{"formula": "ErNaO2", "sg": "C2/c, No. 15", "case": "at a temperature of 600 K", "xc": "r²SCAN", "median mean free path of heat-carrying phonons [nm]": 20, "thermal-conductivity-weighted median phonon group velocity [km s⁻¹]": 3.0, "median lifetime of the phonons responsible for heat conduction [ps]": 6.7}
{"formula": "ClInK6Te4", "sg": "P6_3mc, No. 186", "case": "at a temperature of 300 K", "xc": "r2SCAN+rVV10", "median mean free path of heat-carrying phonons [nm]": 15, "thermal-conductivity-weighted median phonon group velocity [km s⁻¹]": 1.5, "median lifetime of the phonons responsible for heat conduction [ps]": 8.1}
{"formula": "Ba3Sn2S7", "sg": "P21/c", "case": "at 300 K", "xc": "r2SCAN+rVV10", "median mean free path of heat-carrying phonons [nm]": 14, "thermal-conductivity-weighted median phonon group velocity [km s⁻¹]": 1.9, "median lifetime of the phonons responsible for heat conduction [ps]": 6.7}
{"formula": "Mn3Pt", "sg": "P-4m2, No. 115", "case": "at a temperature of 600 K", "xc": "r²SCAN", "median mean free path of heat-carrying phonons [nm]": 5.4, "thermal-conductivity-weighted median phonon group velocity [km s⁻¹]": 2.1, "median lifetime of the phonons responsible for heat conduction [ps]": 2.7}
{"formula": "elpasolite Cs2F6NaY", "sg": "Fm-3m, No. 225", "case": "at a temperature of 300 K", "xc": "r²SCAN", "median mean free path of heat-carrying phonons [nm]": 10, "thermal-conductivity-weighted median phonon group velocity [km s⁻¹]": 1.9, "median lifetime of the phonons responsible for heat conduction [ps]": 4.3}